DFT results

We ran r2SCAN on Ti3ZrN4 (P-6m2, No. 187) and found that its unit-cell volume is 81.07 Å³ and its number of formula units Z is 1.
When LiNiMnO4 (P2/m, No. 10) is calculated with r²SCAN+U, the unit-cell volume is 68.11 Å³ and the number of atoms in the cell is 7.
We ran PET-OMAD-S (machine-learned potential) on ZrMoGeSi3 (Amm2, No. 38) and found that its unit-cell volume (Z = 2) is 180.3 Å³.
When BaSi2 (I41/amd) is calculated with PBE, the unit-cell volume is 311.1 Å³ and the number of atoms in the cell is 12.
When Ba2PdSi3 (Fmmm) is calculated with r2SCAN, the unit-cell volume (48 atoms) is 1234 Å³ and the volume per atom is 25.70 Å³.
When Cs2PdSe2 (Immm, No. 71) is calculated with WC, the unit-cell volume (10 atoms) is 312.2 Å³.
When Cu3Au-type PtNi3 is calculated with MACE-MPA-0 (machine-learned potential), the unit-cell volume (4 atoms) is 48.85 Å³ and the volume per atom is 12.21 Å³.
When RbKLiBi (P2_1/m, No. 11) is calculated with HISS, the unit-cell volume is 315.5 Å³ and the number of atoms in the cell is 8.